DFT results

Q: What does PET-OMat-S (machine-learned potential) give for monoclinic gallium aluminum nitride (GaAl2N3) (Cc)?
A: The volume of the conventional unit cell (Z = 4) is 264.2 Å³.

Q: What does MACE-MPA-0 (machine-learned potential) give for tetragonal Ti-Nb-Ir compound TiNb3Ir8 (P-4m2)?
A: The volume of the conventional unit cell is 194.3 Å³, the number of formula units Z is 1 and the volume per atom is 16.19 Å³.

Q: What does AM05+U give for monoclinic ordered Mg0.25Zn0.5Cd0.25Te (Pm)?
A: The volume of the conventional unit cell (8 atoms) is 246.9 Å³.

Q: What does DFT (PBEsol) give for monoclinic WZn6TeN8 (Pm)?
A: The volume of the conventional unit cell is 197.0 Å³ and the number of atoms in the cell is 16.

Q: What does r2SCAN meta-GGA give for Sm3Mg2In (P-3m1)?
A: The volume of the conventional unit cell is 338.6 Å³ and the number of formula units Z is 2.

Q: What does r2SCAN meta-GGA give for ScMo3 (P4/nmm)?
A: The volume of the conventional unit cell is 140.2 Å³ and the number of atoms in the cell is 8.

Task: estimate the PET-OMat-S (machine-learned potential) result for tetragonal La-Ni-Pt-Sn compound LaNiPtSn2 (P4/nmm).
Answer: volume of the conventional unit cell (10 atoms) 217.0 Å³

Task: estimate the DFT (PBE) result for hexagonal manganese silicide (Mn5Si3) (P63/mcm).
Answer: volume of the conventional unit cell 184.6 Å³ and number of atoms in the cell 16

Q: What does PET-MAD-S 1.6+D3(BJ) (machine-learned potential) give for CuAu-ordered GaP0.5As0.5?
A: The volume of the conventional unit cell (4 atoms) is 84.63 Å³.

Task: estimate the DFT (PBE) result for orthorhombic Re-Os compound ReOs (Pmma).
Answer: volume of the conventional unit cell (Z = 2) 58.32 Å³ and volume per atom 14.58 Å³

Task: estimate the PET-OMat-S (machine-learned potential) result for rhombohedral ZnCaSeTe (R3m).
Answer: volume of the conventional unit cell (hexagonal axes) 396.6 Å³ and number of formula units Z 3

Q: What does r2SCAN meta-GGA give for LiYF4 (I41/a)?
A: The volume of the conventional unit cell is 285.8 Å³ and the number of formula units Z is 4.

Q: What does PET-OMAD-S (machine-learned potential) give for chalcopyrite AlAgS2?
A: The volume of the conventional unit cell is 331.1 Å³ and the number of atoms in the cell is 16.

Task: estimate the r2SCAN meta-GGA result for orthorhombic Hf3GeO8 (Pmmm).
Answer: volume of the conventional unit cell (12 atoms) 140.6 Å³

Task: estimate the PET-MAD-S 1.6 (machine-learned potential) result for L10 CuAu (P4/mmm).
Answer: volume of the conventional unit cell 29.23 Å³ and number of formula units Z 1

Task: estimate the HSE06 hybrid DFT result for CsRbAs2H2 (Cm).
Answer: volume of the conventional unit cell 346.7 Å³ and number of formula units Z 2

Task: estimate the r2SCAN meta-GGA result for ScHfPt2 (Cmcm).
Answer: volume of the conventional unit cell (16 atoms) 290.4 Å³

Task: estimate the HSE06 hybrid DFT result for hexagonal strontium gold phosphide (SrAuP) (P63/mmc).
Answer: volume of the conventional unit cell (Z = 2) 138.8 Å³ and volume per atom 23.13 Å³

Q: What does r2SCAN meta-GGA give for orthorhombic Cu2Tl2GeTe4 (Fmm2)?
A: The volume of the conventional unit cell is 1016 Å³ and the number of formula units Z is 4.

Task: estimate the PET-OMAD-S (machine-learned potential) result for tetragonal hafnium vanadium titanium nitride (HfVTi2N4) (I4/mmm) (remark: not the ground state).
Answer: volume of the conventional unit cell (Z = 2) 154.7 Å³

Task: estimate the r²SCAN+D4 result for 2H-WS2 (P63/mmc).
Answer: volume of the conventional unit cell (6 atoms) 109.3 Å³ and volume per atom 18.22 Å³

Task: estimate the PET-OMAD-S (machine-learned potential) result for orthorhombic Ge (Pbam).
Answer: volume of the conventional unit cell 380.6 Å³, number of atoms in the cell 16 and volume per atom 23.79 Å³

Q: What does r2SCAN meta-GGA give for HfAuIn (F-43m)?
A: The volume of the conventional unit cell is 264.9 Å³ and the number of atoms in the cell is 12.

Q: What does r²SCAN+rVV10 give for NbMoCo6 (P4/mmm)?
A: The volume of the conventional unit cell is 93.68 Å³ and the number of formula units Z is 1.

Task: estimate the DFT (PBE) result for tetragonal TiHfSi2O8 (I-4m2).
Answer: volume of the conventional unit cell 254.8 Å³, number of formula units Z 2 and volume per atom 10.62 Å³

Q: What does r2SCAN meta-GGA give for orthorhombic lithium tantalum tungsten oxide (LiTaWO6) (Immm)?
A: The volume of the conventional unit cell is 234.5 Å³ and the number of formula units Z is 2.

Task: estimate the r2SCAN meta-GGA result for triclinic Sc4CS5 (P-1).
Answer: volume of the conventional unit cell 396.8 Å³ and number of formula units Z 2

Q: What does r2SCAN meta-GGA give for rhombohedral Th-Ir-Au compound Th2IrAu (R-3m)?
A: The volume of the conventional unit cell (hexagonal axes) is 321.6 Å³ and the number of atoms in the cell is 12.

Task: estimate the PET-OMAD-S (machine-learned potential) result for rhombohedral Ti4BN3 (R-3m).
Answer: volume of the conventional unit cell (hexagonal axes, 24 atoms) 232.9 Å³

Task: estimate the LAK result for rhombohedral CsNCO (R3m).
Answer: volume of the conventional unit cell (hexagonal axes) 315.6 Å³, number of atoms in the cell 12 and volume per atom 26.30 Å³

Q: What does HSE06 hybrid DFT give for Hf6C3O2 (C2/m)?
A: The volume of the conventional unit cell is 289.9 Å³ and the number of atoms in the cell is 22.

Task: estimate the DFT (PBEsol) result for rhombohedral potassium lutetium niobium oxide (KLu2NbO6) (R3).
Answer: volume of the conventional unit cell (hexagonal axes, 30 atoms) 416.3 Å³